DFT results

orthorhombic Au1 N1 Nb3 in Cmcm, orthorhombic / r2SCAN meta-GGA / niobium 4d occupation number per atom: 4.0 / niobium 4d band centre (filled states only, Fermi level at zero): -2.58 eV / gold 5d occupation number per atom: 9.4 / gold 5d band centre (filled states only, Fermi level at zero): -5.39 eV / nitrogen 2p occupation number per atom: 4.0 / nitrogen 2p band centre (filled states only, Fermi level at zero): -6.19 eV
orthorhombic Ba3 Bi2 Sn9 in Immm, orthorhombic / r2SCAN meta-GGA / width of the hyperbolic region: 0.00 eV / avg. Im ε$_{inter}$ for λ from 800 to 2500 nm: 42
monoclinic Al1 Ga1 S3 in Cc, monoclinic, temperature: 300, mass of: Ga, mass: 178.5 / Boltzmann equation in r2SCAN, with Ga's mass set to 178.5 / relative coherence contribution to the lattice thermal conductivity at 300 K (BTE, r2SCAN, one element's mass changed): 0.81 % / Γ$_{4ph}$/Γ$_{total}$ of heat-carrying phonons at 300 K (r2SCAN, BTE, mass of one element changed): 8.0 % / phonon MFP at 50% κ$_{L}$ accumulation at 300 K from the r2SCAN BTE with the atomic mass of one element modified: 198.1 nm / κ$_{L}$ along a at 300 K (BTE, r2SCAN, one element's mass modified): 7.52 W/m·K / b-axis lattice thermal conductivity at 300 K (BTE, r2SCAN) with the atomic mass of one element changed: 6.56 W/m·K / phonon thermal conductivity in the c direction at 300 K from the BTE with r2SCAN force constants and one element assigned a different mass: 10.69 W/m·K
trigonal As2 Be2 Sr1 in P$\bar{3}$m1, trigonal / r2SCAN meta-GGA / bulk modulus K: 70 GPa
orthorhombic Au3 In1 Pd2 in Fddd, orthorhombic / r2SCAN meta-GGA / unscreened plasma energy of the conduction electrons: 7.04 eV / lowest of the three principal unscreened plasma energies: 6.22 eV / plasmonic FOM (−Re ε/Im ε) at 633 nm: 0.70 / solar absorptance of an opaque sample: 30 % / T$_{lum}$ (film thickness 10 nm): 39 % / width of the hyperbolic region: 0.00 eV
ZrSnPtS6 in P3m1, +0.75% shear strain between [1-100] and [0001] / HSE06+D3(BJ) / lowest zone-centre optic mode frequency (negative when imaginary): 30.03 1/cm
HfW2O8 in P-3m1 / rVV10 (remark: doubtful: it relaxed to a cell whose proportions differ from the given one's by over 8%) / lowest zone-centre optic mode frequency (negative when imaginary): 27.54 1/cm
cubic K(110)/cubic HfPdSn(110) junction / r2SCAN+rVV10 / minimum distance across the interface d$_{min}$: 3.12 Å / dipole potential step across the interface: -1.92 eV
triclinic C13H12AgN3O3 in #2 / r2SCAN+rVV10 / energy offset between the first and second valence bands: 0.08 eV
tetragonal As2 Mg1 in I4$_{1}$22, tetragonal / r2SCAN meta-GGA / κ$_{L}$ along a at 300 K (BTE, r2SCAN): 6.26 W/m·K / lattice contribution to the thermal conductivity along b at 300 K (Boltzmann transport, r2SCAN meta-GGA): 6.26 W/m·K / c-axis lattice thermal conductivity at 300 K from the Boltzmann transport equation with r2SCAN: 9.18 W/m·K / r2SCAN BTE mean free path Λ$_{50}$ at 50% thermal conductivity accumulation at 300 K: 68.7 nm / direction-averaged phonon thermal conductivity of the isotopically pure crystal at 300 K from the Boltzmann transport equation with r2SCAN: 7.30 W/m·K / four-phonon (4ph) share of scattering among the phonons responsible for heat transport at 300 K from the Peierls–Boltzmann equation in r2SCAN: 7.8 %
orthorhombic Ba1 Fe1 N2 in Cmce, orthorhombic / r2SCAN and HSE06 / strongest IR peak position: 755 1/cm / integrated intensity of the strongest infrared absorption band: 1205 km/mol / sum of IR intensities: 3359 km/mol / highest polar LO phonon frequency: 816 1/cm
tetragonal Ca2 Co1 La1 Sr1 in P4/mmm, tetragonal / r2SCAN meta-GGA / lanthanum 5d occupation number per atom: 2.8 / lanthanum 5d band centre (filled states only, Fermi level at zero): -1.27 eV / lanthanum 4f occupation number per atom: 0.2 / lanthanum 4f band centre (filled states only, Fermi level at zero): -0.89 eV / cobalt 3d occupation number per atom: 8.1 / cobalt 3d band centre (filled states only, Fermi level at zero): -1.55 eV